{"formula": "ordered Mg0.5Cd0.5SiAs2", "sg": "I-4", "case": "holes", "xc": "HSE06+SOC", "Seebeck coefficient at 300 K (doping 1e+18 per cm³) [μV/K]": 396, "Seebeck coefficient at 300 K (doping 1e+19 per cm³) [μV/K]": 223, "Seebeck coefficient at 300 K (doping 1e+20 per cm³) [μV/K]": 126, "Seebeck coefficient at 300 K (doping 1e+21 per cm³) [μV/K]": 66}
{"formula": "HgP2", "sg": "Pna21", "case": "electrons", "xc": "r²SCAN+SOC", "Seebeck coefficient at 300 K (doping 1e+18 per cm³) [μV/K]": -548, "Seebeck coefficient at 300 K (doping 1e+19 per cm³) [μV/K]": -354, "Seebeck coefficient at 300 K (doping 1e+20 per cm³) [μV/K]": -181, "Seebeck coefficient at 300 K (doping 1e+21 per cm³) [μV/K]": -60}
{"formula": "Ba2BiScO6", "sg": "Fm-3m", "case": "holes", "xc": "r²SCAN+SOC", "Seebeck coefficient at 300 K (doping 1e+18 per cm³) [μV/K]": 741, "Seebeck coefficient at 300 K (doping 1e+19 per cm³) [μV/K]": 543, "Seebeck coefficient at 300 K (doping 1e+20 per cm³) [μV/K]": 346, "Seebeck coefficient at 300 K (doping 1e+21 per cm³) [μV/K]": 158}
{"formula": "KMgP", "sg": "P4/nmm", "case": "conduction electrons", "xc": "r²SCAN+SOC", "Seebeck coefficient at 300 K (doping 1e+18 per cm³) [μV/K]": -312, "Seebeck coefficient at 300 K (doping 1e+19 per cm³) [μV/K]": -135, "Seebeck coefficient at 300 K (doping 1e+20 per cm³) [μV/K]": -52}
{"formula": "Bi7Ta3O18", "sg": "C2/m", "case": "holes", "xc": "hybrid DFT (HSE06)", "Seebeck coefficient at 300 K (doping 1e+18 per cm³) [μV/K]": 600, "Seebeck coefficient at 300 K (doping 1e+19 per cm³) [μV/K]": 402, "Seebeck coefficient at 300 K (doping 1e+20 per cm³) [μV/K]": 206, "Seebeck coefficient at 300 K (doping 1e+21 per cm³) [μV/K]": 34}
{"formula": "Sr2Pt3O8", "sg": "C2/m", "case": "conduction electrons", "xc": "r²SCAN+SOC", "remark": "The undoped crystal's own electrons and holes change the coefficient by 10 μV/K or more up to 10¹⁸ per cm³ at 900 K, and the second set's often at heavier doping and lower temperature too. Those values hang on the gap, and on giving electrons and holes the same relaxation time. r2SCAN usually makes a gap too narrow. HSE06 gives these bands a gap of 2.90 eV", "Seebeck coefficient at 300 K (doping 1e+18 per cm³) [μV/K]": -668, "Seebeck coefficient at 300 K (doping 1e+19 per cm³) [μV/K]": -469, "Seebeck coefficient at 300 K (doping 1e+20 per cm³) [μV/K]": -274, "Seebeck coefficient at 300 K (doping 1e+21 per cm³) [μV/K]": -96}
{"formula": "AgBiMo4O14", "sg": "I4", "case": "conduction electrons", "xc": "HSE06+SOC", "Seebeck coefficient at 300 K (doping 1e+18 per cm³) [μV/K]": -642, "Seebeck coefficient at 300 K (doping 1e+19 per cm³) [μV/K]": -444, "Seebeck coefficient at 300 K (doping 1e+20 per cm³) [μV/K]": -249, "Seebeck coefficient at 300 K (doping 1e+21 per cm³) [μV/K]": -75}
{"formula": "BaGe2As2", "sg": "P42mc", "case": "holes", "xc": "r²SCAN+SOC", "remark": "The undoped crystal's own electrons and holes change the coefficient by 10 μV/K or more up to 10¹⁸ per cm³ at 600 K and up to 10¹⁹ at 900 K, and the second set's often at heavier doping and lower temperature too. Those values hang on the gap, and on giving electrons and holes the same relaxation time. r2SCAN usually makes a gap too narrow. HSE06 gives these bands a gap of 0.69 eV", "Seebeck coefficient at 300 K (doping 1e+18 per cm³) [μV/K]": 334, "Seebeck coefficient at 300 K (doping 1e+19 per cm³) [μV/K]": 153, "Seebeck coefficient at 300 K (doping 1e+20 per cm³) [μV/K]": 46}
{"formula": "ZnMoN2", "sg": "P63mc", "case": "holes", "xc": "r²SCAN+SOC", "remark": "The undoped crystal's own electrons and holes change the coefficient by 10 μV/K or more up to 10¹⁹ per cm³ at 300 K, up to 10²⁰ at 600 K and up to 10²⁰ at 900 K, and the second set's often at heavier doping and lower temperature too. Those values, of which some even have their sign reversed, hang on the gap, and on giving electrons and holes the same relaxation time. r2SCAN usually makes a gap too narrow. HSE06 gives these bands a gap of 0.53 eV", "Seebeck coefficient at 300 K (doping 1e+18 per cm³) [μV/K]": -73, "Seebeck coefficient at 300 K (doping 1e+19 per cm³) [μV/K]": 86, "Seebeck coefficient at 300 K (doping 1e+20 per cm³) [μV/K]": 74}
{"formula": "Nb3S5", "sg": "P1", "case": "conduction electrons", "xc": "HSE06+SOC", "Seebeck coefficient at 300 K (doping 1e+18 per cm³) [μV/K]": 8, "Seebeck coefficient at 300 K (doping 1e+19 per cm³) [μV/K]": -10, "Seebeck coefficient at 300 K (doping 1e+20 per cm³) [μV/K]": -93, "Seebeck coefficient at 300 K (doping 1e+21 per cm³) [μV/K]": -30}
{"formula": "BaCaMgTe3", "sg": "Cmcm", "case": "conduction electrons", "xc": "r²SCAN+SOC", "Seebeck coefficient at 300 K (doping 1e+18 per cm³) [μV/K]": -395, "Seebeck coefficient at 300 K (doping 1e+19 per cm³) [μV/K]": -205, "Seebeck coefficient at 300 K (doping 1e+20 per cm³) [μV/K]": -65}
{"formula": "Bi2TeS5", "sg": "Cmcm", "case": "holes", "xc": "r²SCAN+SOC", "remark": "The undoped crystal's own electrons and holes change the coefficient by 10 μV/K or more up to 10¹⁹ per cm³ at 600 K and up to 10²⁰ at 900 K, and the second set's often at heavier doping and lower temperature too. Those values, of which some even have their sign reversed, hang on the gap, and on giving electrons and holes the same relaxation time. r2SCAN usually makes a gap too narrow. HSE06 gives these bands a gap of 0.59 eV", "Seebeck coefficient at 300 K (doping 1e+18 per cm³) [μV/K]": 571, "Seebeck coefficient at 300 K (doping 1e+19 per cm³) [μV/K]": 377, "Seebeck coefficient at 300 K (doping 1e+20 per cm³) [μV/K]": 191, "Seebeck coefficient at 300 K (doping 1e+21 per cm³) [μV/K]": 40}
{"formula": "Cs2SnAs2", "sg": "Ibam", "case": "electrons", "xc": "HSE06+SOC", "Seebeck coefficient at 300 K (doping 1e+18 per cm³) [μV/K]": -502, "Seebeck coefficient at 300 K (doping 1e+19 per cm³) [μV/K]": -333, "Seebeck coefficient at 300 K (doping 1e+20 per cm³) [μV/K]": -219, "Seebeck coefficient at 300 K (doping 1e+21 per cm³) [μV/K]": -89}
{"formula": "Tl2BeF4", "sg": "Pnma", "case": "electrons", "xc": "r²SCAN+SOC", "Seebeck coefficient at 300 K (doping 1e+18 per cm³) [μV/K]": -523, "Seebeck coefficient at 300 K (doping 1e+19 per cm³) [μV/K]": -328, "Seebeck coefficient at 300 K (doping 1e+20 per cm³) [μV/K]": -152, "Seebeck coefficient at 300 K (doping 1e+21 per cm³) [μV/K]": -56}
{"formula": "ordered MgSnAs1.5P0.5", "sg": "C2", "case": "conduction electrons", "xc": "HSE06+SOC", "Seebeck coefficient at 300 K (doping 1e+18 per cm³) [μV/K]": -222, "Seebeck coefficient at 300 K (doping 1e+19 per cm³) [μV/K]": -76, "Seebeck coefficient at 300 K (doping 1e+20 per cm³) [μV/K]": -33}
{"formula": "Ga2GeTe", "sg": "I-42d", "case": "holes", "xc": "HSE06+SOC", "Seebeck coefficient at 300 K (doping 1e+18 per cm³) [μV/K]": 374, "Seebeck coefficient at 300 K (doping 1e+19 per cm³) [μV/K]": 208, "Seebeck coefficient at 300 K (doping 1e+20 per cm³) [μV/K]": 86, "Seebeck coefficient at 300 K (doping 1e+21 per cm³) [μV/K]": 33}
{"formula": "monoclinic ScOF", "case": "holes", "xc": "r²SCAN+SOC", "Seebeck coefficient at 300 K (doping 1e+18 per cm³) [μV/K]": 751, "Seebeck coefficient at 300 K (doping 1e+19 per cm³) [μV/K]": 552, "Seebeck coefficient at 300 K (doping 1e+20 per cm³) [μV/K]": 355, "Seebeck coefficient at 300 K (doping 1e+21 per cm³) [μV/K]": 170}
{"formula": "CoPSe", "sg": "Pbca", "case": "holes", "xc": "r²SCAN+SOC", "remark": "The undoped crystal's own electrons and holes change the coefficient by 10 μV/K or more up to 10¹⁹ per cm³ at 900 K, and the second set's often at heavier doping and lower temperature too. Those values hang on the gap, and on giving electrons and holes the same relaxation time. r2SCAN usually makes a gap too narrow", "Seebeck coefficient at 300 K (doping 1e+18 per cm³) [μV/K]": 544, "Seebeck coefficient at 300 K (doping 1e+19 per cm³) [μV/K]": 347, "Seebeck coefficient at 300 K (doping 1e+20 per cm³) [μV/K]": 164, "Seebeck coefficient at 300 K (doping 1e+21 per cm³) [μV/K]": 58}
{"formula": "AgInSe2", "sg": "Pna21", "case": "conduction electrons", "xc": "HSE06+SOC", "Seebeck coefficient at 300 K (doping 1e+18 per cm³) [μV/K]": -210, "Seebeck coefficient at 300 K (doping 1e+19 per cm³) [μV/K]": -69}
{"formula": "Ba2YInS5", "sg": "Cmc21", "case": "conduction electrons", "xc": "r²SCAN+SOC", "Seebeck coefficient at 300 K (doping 1e+18 per cm³) [μV/K]": -366, "Seebeck coefficient at 300 K (doping 1e+19 per cm³) [μV/K]": -181, "Seebeck coefficient at 300 K (doping 1e+20 per cm³) [μV/K]": -64}
{"formula": "YCuO3", "sg": "Pbcm", "case": "holes", "xc": "r²SCAN+SOC", "remark": "The undoped crystal's own electrons and holes change the coefficient by 10 μV/K or more up to 10¹⁸ per cm³ at 900 K, and the second set's often at heavier doping and lower temperature too. Those values hang on the gap, and on giving electrons and holes the same relaxation time. r2SCAN usually makes a gap too narrow", "Seebeck coefficient at 300 K (doping 1e+18 per cm³) [μV/K]": 616, "Seebeck coefficient at 300 K (doping 1e+19 per cm³) [μV/K]": 419, "Seebeck coefficient at 300 K (doping 1e+20 per cm³) [μV/K]": 233, "Seebeck coefficient at 300 K (doping 1e+21 per cm³) [μV/K]": 96}
{"formula": "ScCoC2", "sg": "P4/nmm", "case": "holes", "xc": "r²SCAN+SOC", "remark": "The undoped crystal's own electrons and holes change the coefficient by 10 μV/K or more up to 10²⁰ per cm³ at 300 K, up to 10²¹ at 600 K and up to 10²¹ at 900 K, and the second set's often at heavier doping and lower temperature too. Those values, of which some even have their sign reversed, hang on the overlap, and on giving electrons and holes the same relaxation time. r2SCAN can close a real gap", "Seebeck coefficient at 300 K (doping 1e+18 per cm³) [μV/K]": -9, "Seebeck coefficient at 300 K (doping 1e+19 per cm³) [μV/K]": -9, "Seebeck coefficient at 300 K (doping 1e+20 per cm³) [μV/K]": -9, "Seebeck coefficient at 300 K (doping 1e+21 per cm³) [μV/K]": -4}
{"formula": "MgGeSe2", "sg": "P-3m1", "case": "conduction electrons", "xc": "r²SCAN+SOC", "Seebeck coefficient at 300 K (doping 1e+18 per cm³) [μV/K]": -300, "Seebeck coefficient at 300 K (doping 1e+19 per cm³) [μV/K]": -143, "Seebeck coefficient at 300 K (doping 1e+20 per cm³) [μV/K]": -112, "Seebeck coefficient at 300 K (doping 1e+21 per cm³) [μV/K]": -48}
{"formula": "Ti2Pt2InBi", "sg": "I-42d", "case": "holes", "xc": "r²SCAN+SOC", "remark": "The undoped crystal's own electrons and holes change the coefficient by 10 μV/K or more up to 10¹⁸ per cm³ at 600 K and up to 10¹⁹ at 900 K, and the second set's often at heavier doping and lower temperature too. Those values hang on the gap, and on giving electrons and holes the same relaxation time", "Seebeck coefficient at 300 K (doping 1e+18 per cm³) [μV/K]": 617, "Seebeck coefficient at 300 K (doping 1e+19 per cm³) [μV/K]": 420, "Seebeck coefficient at 300 K (doping 1e+20 per cm³) [μV/K]": 228, "Seebeck coefficient at 300 K (doping 1e+21 per cm³) [μV/K]": 76}
{"formula": "Cu2GaAlTe4", "sg": "I-4", "case": "holes", "xc": "r²SCAN+SOC", "remark": "The undoped crystal's own electrons and holes change the coefficient by 10 μV/K or more up to 10¹⁸ per cm³ at 900 K, and the second set's often at heavier doping and lower temperature too. Those values hang on the gap, and on giving electrons and holes the same relaxation time. r2SCAN usually makes a gap too narrow. HSE06 gives these bands a gap of 1.39 eV", "Seebeck coefficient at 300 K (doping 1e+18 per cm³) [μV/K]": 441, "Seebeck coefficient at 300 K (doping 1e+19 per cm³) [μV/K]": 253, "Seebeck coefficient at 300 K (doping 1e+20 per cm³) [μV/K]": 100, "Seebeck coefficient at 300 K (doping 1e+21 per cm³) [μV/K]": 36}
{"formula": "double perovskite Ba2YNbO6", "case": "holes", "xc": "HSE06+SOC", "Seebeck coefficient at 300 K (doping 1e+18 per cm³) [μV/K]": 742, "Seebeck coefficient at 300 K (doping 1e+19 per cm³) [μV/K]": 544, "Seebeck coefficient at 300 K (doping 1e+20 per cm³) [μV/K]": 347, "Seebeck coefficient at 300 K (doping 1e+21 per cm³) [μV/K]": 161}
{"formula": "RbLaW2O8", "sg": "C2/m", "case": "conduction electrons", "xc": "r²SCAN+SOC", "remark": "The electrons are so heavy that they may hop rather than move in bands, which the calculation assumes", "Seebeck coefficient at 300 K (doping 1e+18 per cm³) [μV/K]": -730, "Seebeck coefficient at 300 K (doping 1e+19 per cm³) [μV/K]": -531, "Seebeck coefficient at 300 K (doping 1e+20 per cm³) [μV/K]": -332, "Seebeck coefficient at 300 K (doping 1e+21 per cm³) [μV/K]": -125}
{"formula": "beta-Ca3N2", "case": "holes", "xc": "r²SCAN+SOC", "remark": "The undoped crystal's own electrons and holes change the coefficient by 10 μV/K or more up to 10¹⁸ per cm³ at 900 K, and the second set's often at heavier doping and lower temperature too. Those values hang on the gap, and on giving electrons and holes the same relaxation time. r2SCAN usually makes a gap too narrow. HSE06 gives these bands a gap of 1.72 eV", "Seebeck coefficient at 300 K (doping 1e+18 per cm³) [μV/K]": 745, "Seebeck coefficient at 300 K (doping 1e+19 per cm³) [μV/K]": 547, "Seebeck coefficient at 300 K (doping 1e+20 per cm³) [μV/K]": 350, "Seebeck coefficient at 300 K (doping 1e+21 per cm³) [μV/K]": 162}
{"formula": "C10H16O10Zn", "sg": "P-1", "case": "conduction electrons", "xc": "r²SCAN+SOC", "Seebeck coefficient at 300 K (doping 1e+18 per cm³) [μV/K]": -640, "Seebeck coefficient at 300 K (doping 1e+19 per cm³) [μV/K]": -442, "Seebeck coefficient at 300 K (doping 1e+20 per cm³) [μV/K]": -248, "Seebeck coefficient at 300 K (doping 1e+21 per cm³) [μV/K]": -78}
{"formula": "YVO2(SeO3)2", "sg": "Aem2", "case": "holes", "xc": "HSE06+SOC", "Seebeck coefficient at 300 K (doping 1e+18 per cm³) [μV/K]": 590, "Seebeck coefficient at 300 K (doping 1e+19 per cm³) [μV/K]": 391, "Seebeck coefficient at 300 K (doping 1e+20 per cm³) [μV/K]": 195, "Seebeck coefficient at 300 K (doping 1e+21 per cm³) [μV/K]": 37}
{"formula": "NaAlSi", "sg": "P4/nmm", "case": "conduction electrons", "xc": "HSE06+SOC", "Seebeck coefficient at 300 K (doping 1e+18 per cm³) [μV/K]": 35, "Seebeck coefficient at 300 K (doping 1e+19 per cm³) [μV/K]": 34, "Seebeck coefficient at 300 K (doping 1e+20 per cm³) [μV/K]": 27, "Seebeck coefficient at 300 K (doping 1e+21 per cm³) [μV/K]": -20}
{"formula": "ordered CdGe0.5Si0.5P2", "sg": "I-4", "case": "conduction electrons", "xc": "HSE06+SOC", "Seebeck coefficient at 300 K (doping 1e+18 per cm³) [μV/K]": -480, "Seebeck coefficient at 300 K (doping 1e+19 per cm³) [μV/K]": -288, "Seebeck coefficient at 300 K (doping 1e+20 per cm³) [μV/K]": -136, "Seebeck coefficient at 300 K (doping 1e+21 per cm³) [μV/K]": -42}